DFT results

tetragonal MgTi2Au3 (space group P4/mmm, no. 123) by HSE06 hybrid DFT (remark: another spin order may be lower) => net magnetic moment 2.10 μB/formula unit
tetragonal Co2PdNi2 (space group I4/mmm, no. 139) by HISS (remark: another spin order may be lower) => net magnetic moment 6.03 μB/formula unit